First-principles data

KMg4Mn6O15 [Im-3m, cubic]; r2SCAN+U; imaginary part of the interband dielectric function at 0.5 eV 16; imaginary part of the interband dielectric function at 0.75 eV 4.0; imaginary part of the interband dielectric function at 1 eV 2.1; imaginary part of the interband dielectric function at 1.25 eV 1.4; imaginary part of the interband dielectric function at 1.5 eV 1.1; imaginary part of the interband dielectric function at 2 eV 0.68
Y2MgAg6 [C2/m, monoclinic]; r2SCAN meta-GGA; imaginary part of the interband dielectric function at 3 eV 10; imaginary part of the interband dielectric function at 5 eV 5.3